Q: What does r²SCAN give for amorphous Co-B-Ta alloy (26 at.% B and 6 at.% Ta, balance Co) (remark: a learned potential made the glass)?
A: The S_vib at room temperature is 2.89 k_B per atom and the ZPE is 53.1 meV atom⁻¹.

Q: What does r²SCAN give for orthorhombic In4Pd2CaBa (space group Amm2)?
A: The energy above the convex hull is 27 meV atom⁻¹, the atomisation energy per atom is 3.41 eV per atom, the Fermi-level density of states is 0.33 per eV per atom, the bare Sommerfeld coefficient is 6.24 mJ/(mol K²) and the theoretical density is 7.13 g/cm^3.

Q: What does r²SCAN give for tetragonal Ca2GeN2 (space group P4_2/mbc)?
A: The energy above the convex hull is 0.0 meV atom⁻¹, the atomisation energy per atom is 4.49 eV per atom, the Fermi-level density of states is 0.06 per eV per atom, the bare Sommerfeld coefficient is 0.65 mJ/(mol K²) and the theoretical density is 3.85 g/cm^3.

Q: What does PBEsol+DMFT give for orthorhombic Pd3Te2 (space group Ibam)?
A: The Sommerfeld coefficient γ is 6.340 mJ/(mol K²).

Q: What does r²SCAN give for orthorhombic Ag5PtSr6 (space group Cmmm)?
A: The energy above the convex hull is 66 meV atom⁻¹, the atomisation energy per atom is 2.90 eV per atom, the Fermi-level density of states is 0.70 per eV per atom, the bare Sommerfeld coefficient is 19.9 mJ/(mol K²), the theoretical density is 6.11 g/cm^3 and the formation enthalpy with spin-orbit coupling is -0.323 eV per atom.

Q: What does r2SCAN+rVV10, harmonic, at constant volume give for tetragonal ZnHgGe2As4 (space group I-4) (element: Hg)?
A: The constant-volume heat capacity at 298 K (r2SCAN, harmonic approximation) is 187.2 J/(mol K).

Q: What does r²SCAN give for Ca2Ni3Ga4 (space group Fmmm)?
A: The energy above the convex hull is 125 meV atom⁻¹, the atomisation energy per atom is 3.67 eV per atom, the Fermi-level density of states is 0.50 per eV per atom, the bare Sommerfeld coefficient is 10.53 mJ/(mol K²) and the theoretical density is 5.86 g/cm^3.

Q: What does r2SCAN, harmonic give for Ti2Al4C5 (space group R-3m)?
A: The r2SCAN ratio of the top to the bottom of the first phonon gap (1 if gapless) is 1, the zero-point energy EZP from r2SCAN phonons is 84.6 meV atom⁻¹ and the entropy of lattice vibrations at 298 K at the r2SCAN level is 148 J/(mol K).

Task: estimate the r²SCAN result for tetragonal RhMg2LaBa (space group P4/mmm).
Answer: energy above the convex hull 41 meV atom⁻¹, atomisation energy per atom 3.33 eV per atom, Fermi-level density of states 0.62 per eV per atom, bare Sommerfeld coefficient 7.25 mJ/(mol K²) and theoretical density 4.66 g/cm^3

Task: estimate the r²SCAN result for orthorhombic CrV2Ti (space group Immm).
Answer: energy above the convex hull 65 meV atom⁻¹, atomisation energy per atom 4.33 eV per atom, Fermi-level density of states 1.09 per eV per atom, bare Sommerfeld coefficient 10.28 mJ/(mol K²) and theoretical density 5.94 g/cm^3

Q: What does r2SCAN+U give for rhombohedral AcCo3K2F12 (space group R-3)?
A: The energy above the convex hull is 66 meV atom⁻¹, the Fermi-level density of states is 0.30 per eV per atom, the bare Sommerfeld coefficient is 13.0 mJ/(mol K²), the theoretical density is 4.36 g/cm^3 and the formation enthalpy with spin-orbit coupling is -2.943 eV per atom.

Task: estimate the r²SCAN result for tetragonal Co4YB4 (space group P4_2/nmc).
Answer: lattice vibrational entropy at 50 K 6.3 J/(mol K), lattice vibrational entropy at 100 K 34.2 J/(mol K), lattice vibrational entropy at 200 K 105.3 J/(mol K), lattice vibrational entropy at 298 K 167.4 J/(mol K), lattice vibrational entropy at 600 K 303.3 J/(mol K) and lattice vibrational entropy at 1000 K 412.2 J/(mol K)

Task: estimate the r2SCAN+U, harmonic, at constant volume result for Cu6CoO8Cl (space group Fm-3m) (element: Co).
Answer: phonon heat capacity at 298 K in the harmonic approximation (r2SCAN+U) 314 J/(mol K)

Q: What does r²SCAN give for rhombohedral Zn2Ag7Ca3 (space group R-3m)?
A: The energy above the convex hull is 17 meV atom⁻¹, the atomisation energy per atom is 2.67 eV per atom, the Fermi-level density of states is 0.51 per eV per atom, the bare Sommerfeld coefficient is 14.4 mJ/(mol K²) and the theoretical density is 6.75 g/cm^3.

Q: What does r²SCAN give for triclinic Ge2B2O5 (space group P1)?
A: The lattice vibrational entropy at 50 K is 10.8 J/(mol K), the lattice vibrational entropy at 100 K is 38.7 J/(mol K), the lattice vibrational entropy at 200 K is 94.5 J/(mol K), the lattice vibrational entropy at 298 K is 143.1 J/(mol K), the lattice vibrational entropy at 600 K is 260.1 J/(mol K) and the lattice vibrational entropy at 1000 K is 362.7 J/(mol K).

Task: estimate the PBEsol+DMFT result for rhombohedral Ni3Mg2Si (space group R-3m) (under uniaxial strain of -2% in the [0001] direction).
Answer: Sommerfeld coefficient γ 6.360 mJ/(mol K²)